DFT results

amorphous Si52Y28B20 oxynitride with 48% N by r2SCAN+rVV10 (remark: a learned potential made the glass) -> average Born effective charge of B 1.99 e, average Born effective charge of N -2.32 e, average Born effective charge of O -2.05 e, average Born effective charge of Si 3.22 e, average Born effective charge of Y 3.66 e
ordered In0.8Ga0.2P0.8Sb0.2 (space group No. 44) by HSE06 -> lowest q = 0 optical phonon frequency ν_opt (minus sign if imaginary) 40.96 1/cm
Sr2Pd5As3 (space group No. 72) by r²SCAN -> volume 20.0 Å³ per atom
LuCuSn (space group P63mc) by r2SCAN+SOC (remark: The undoped crystal's own electrons and holes change the coefficient by 10 μV/K or more up to 10²¹ per cm³ at 300 K, up to 10²¹ at 600 K and up to 10²¹ at 900 K, and the second set's often at heavier doping and lower temperature too. Those values, of which some even have their sign reversed, hang on the overlap, and on giving electrons and holes the same relaxation time. r2SCAN can close a real gap. HSE06 gives these bands no gap) -> conductivity-to-relaxation-time ratio (undoped, a direction, 300 K) 140 ×10¹⁸ per Ω m s, conductivity-to-relaxation-time ratio (undoped, a direction, 600 K) 140 ×10¹⁸ per Ω m s, conductivity-to-relaxation-time ratio (undoped, a direction, 900 K) 140 ×10¹⁸ per Ω m s, relaxation-time-normalized electrical conductivity of the undoped crystal parallel to the c axis at room temperature 50 ×10¹⁸ per Ω m s, relaxation-time-normalized electrical conductivity of the undoped crystal parallel to the c axis at 600 K 51 ×10¹⁸ per Ω m s, relaxation-time-normalized electrical conductivity of the undoped crystal parallel to the c axis at 900 K 53 ×10¹⁸ per Ω m s
CuCrGeS4 (space group No. 12), neutral point defect V_Ge, 28-atom cell by r²SCAN (remark: doubtful: the moment doesn't fit the electron count, so bands are partly filled on this k-mesh) -> total magnetic moment per cell 0.694 μB, maximum local spin moment 2.563 μB
(10-14) Y3NiRh2 surface (space group No. 164), no spin by r²SCAN -> E_vac − E_F 3.06 eV
NaPb2Mn2V3O12 (space group No. 15) by r2SCAN+U -> volume 13.6 Å³ per atom
AgCd2GaS4 (space group No. 121), free holes by HSE06+SOC -> peak thermoelectric power factor per relaxation time at room temperature for a thermopower magnitude of 100 μV/K or more 16 ×10¹⁰ W/(m K² s)
Ba7Al4Sb9 (space group No. 59) by r2SCAN+rVV10 -> calculated electronic band gap E_g with SOC included 0.00 eV
Tl2ZnGeTe4 (space group I-42m) by r2SCAN+rVV10 -> V_zz at the Tl nucleus -3.90 ×10²¹ V/m², η_Q(Tl) 0.38, V_zz at the Zn nucleus -0.57 ×10²¹ V/m², η_Q(Zn) 0.00, Zn quadrupolar coupling constant C_Q (absolute value) 1.68 MHz, highest pure quadrupole resonance frequency of zinc 0.504 MHz
PdPtS2 (space group Pmna) by HSE06 -> calculated band gap E_g 1.26 eV
Ti3WRu2 (space group No. 123) by PBEsol -> volume 14.6 Å³ per atom